First-principles data

Within r2SCAN+rVV10, Mg3MnTe4 (Pmn2_1, #31) (at 300 K) is found to have a lattice contribution to the thermal conductivity along a within one grain of size 100 nm of 3.9 W/m-K, a b-axis κph within one 100 nm crystallite of 3.9 W/m-K and a κL along c in a single 100 nm grain of 4.2 W/m-K.